Calculated properties

Task: estimate the Stillinger-Weber (force field) result for ordered Cd$_{0.5}$Zn$_{0.5}$Se [#115].
Answer: cell volume V 100.4 Å³ and number of atoms in the cell 4

Task: estimate the MS2 result for Ir$_7$Rh [#225].
Answer: unit cell volume 444.5 Å³, number of formula units Z 4 and volume per atom 13.89 Å³

Task: estimate the GGA-PBEsol result for caesium hexafluorobromate [#148].
Answer: unit-cell volume (hexagonal axes) 434.2 Å³, number of formula units Z 3 and volume per atom 18.09 Å³

Task: estimate the HSE result for beta-beryllium iodide (remark: it relaxed far from the starting structure).
Answer: unit-cell volume 3615 Å³ and number of formula units Z 32

Q: What does r²SCAN give for K$_2$Pb$_2$S$_3$ [#12]?
A: The unit cell volume is 461.7 Å³ and the number of atoms in the cell is 14.

Q: What does EAM (force field) give for W2CoAl3 [R-3m] (remark: doubtful: it relaxed to a cell whose proportions differ from the given one's by over 8%)?
A: The unit-cell volume (hexagonal axes) is 275.2 Å³ and the number of formula units Z is 3.

Task: estimate the GGA-PBEsol result for VW$_2$Si$_3$C$_6$ [#156].
Answer: unit cell volume 135.0 Å³, number of formula units Z 1 and volume per atom 11.25 Å³

Task: estimate the r2SCAN+rVV10 result for TiNbVN$_3$ [#44] (remark: doubtful).
Answer: volume of the conventional unit cell (Z = 2) 117.9 Å³

Task: estimate the OFR2 result for MgK$_2$SnS$_4$ [#111].
Answer: volume of the unit cell (Z = 1) 233.6 Å³ and volume per atom 29.20 Å³

Q: What does HSE give for calcium fluoride [#136]?
A: The unit-cell volume (6 atoms) is 96.35 Å³ and the volume per atom is 16.06 Å³.

Q: What does HSE give for MgZnY [P-62m]?
A: The cell volume is 219.2 Å³, the number of formula units Z is 3 and the volume per atom is 24.36 Å³.

Task: estimate the r²SCAN result for Ca$_4$Zn$_3$ [#166].
Answer: cell volume (hexagonal axes, Z = 3) 582.8 Å³

Task: estimate the PET-OMat-S (machine-learned potential) result for NbTiSi [#69].
Answer: unit-cell volume (24 atoms) 386.7 Å³

Task: estimate the r2SCAN+rVV10 result for magnesium hexafluorogermanate [#148].
Answer: unit-cell volume (hexagonal axes) 273.6 Å³ and number of atoms in the cell 24

Task: estimate the DFT-LDA result for TlHfS$_2$Cl [#11].
Answer: unit-cell volume (Z = 2) 239.8 Å³

Q: What does rVV10 give for HfTiS2Se2 [Pm]?
A: The conventional cell volume is 272.5 Å³, the number of formula units Z is 2 and the volume per atom is 22.71 Å³.

Q: What does r²SCAN give for Sc2Ti2Mn3Fe5 [P-6m2]?
A: The volume of the conventional unit cell (12 atoms) is 173.8 Å³ and the volume per atom is 14.48 Å³.

Q: What does r2SCAN+rVV10 give for WMo$_2$S$_4$ [#12]?
A: The unit cell volume (Z = 2) is 221.9 Å³.

Q: What does B3LYP give for KAlTi$_7$O$_{16}$ [#6]?
A: The volume of the conventional unit cell is 390.5 Å³, the number of atoms in the cell is 25 and the volume per atom is 15.62 Å³.

Q: What does r²SCAN give for LiTaMoO$_6$ [#146]?
A: The cell volume V (hexagonal axes, 27 atoms) is 312.1 Å³.

Q: What does GGA-PBE give for orthorhombic molybdenum monoboride?
A: The unit cell volume (8 atoms) is 82.96 Å³.

Q: What does r2SCAN+D3(BJ)-ATM+SOC give for BaAgAu$_2$Ga [#119]?
A: The volume of the unit cell (Z = 2) is 233.9 Å³.

Task: estimate the r²SCAN result for ScAlB$_3$ [#63].
Answer: unit cell volume (20 atoms) 198.0 Å³

Q: What does GGA-PBEsol give for Cs$_2$CaZn$_2$S$_4$ [#12]?
A: The volume of the unit cell is 461.1 Å³, the number of atoms in the cell is 18 and the volume per atom is 25.62 Å³.

Q: What does DFT-LDA give for titanium(IV) sulfide [#164]?
A: The unit-cell volume (Z = 1) is 52.01 Å³.

Q: What does r2SCAN+rVV10 give for SnTeO$_4$ [#5]?
A: The unit-cell volume is 2059 Å³ and the number of atoms in the cell is 156.

Q: What does r2SCAN+D3(BJ) give for ZrTeHI [#160]?
A: The unit cell volume (hexagonal axes, Z = 3) is 275.2 Å³.

Task: estimate the HSE result for BaPb$_5$Sr$_2$Ta$_4$O$_{18}$ [#174].
Answer: unit-cell volume (Z = 1) 483.7 Å³ and volume per atom 16.12 Å³

Q: What does DFT-LDA give for Cs$_2$HfCl$_4$Br$_2$ [#139]?
A: The unit cell volume (18 atoms) is 525.6 Å³.

Q: What does r2SCAN+rVV10 give for MgNiGe3As4 [P1]?
A: The volume of the unit cell is 179.0 Å³ and the number of formula units Z is 1.

Task: estimate the r²SCAN result for AgCu$_2$Sn [#119].
Answer: volume of the unit cell (Z = 2) 125.3 Å³

Q: What does r²SCAN give for BaNi$_2$Ge [#194]?
A: The unit cell volume is 164.0 Å³ and the number of atoms in the cell is 8.